First-principles data

Cu<sub>2</sub>PbBaF<sub>8</sub> (space group I422) by r2SCAN+U → volume 15 A^3/atom
C, Hf migration by the interstitial mechanism, diamond-cubic, charge +1, unpaired electrons: 1 by RPA+ on r2SCAN's orbitals (remark: In r2SCAN a form with the displaced host atom further from the guest, or the host further rearranged, lies up to 1.2 eV below the lowest compact form; The program warned of lost_moment) → E<sub>mig</sub> for diffusion in three dimensions 2.53 eV
MnBaO<sub>2</sub>Se(1 3 1) surface (space group Cmcm), terminated by MnO over O by r²SCAN → m<sub>loc</sub> of the uppermost Mn sites 3.07 Bohr magnetons
Al<sub>5</sub>Ta<sub>4</sub> (space group I4/mmm) by r²SCAN → electronic density of states N(E<sub>F</sub>) with SO coupling 0.34 per eV per atom, cohesive energy with SOC 5.62 eV per atom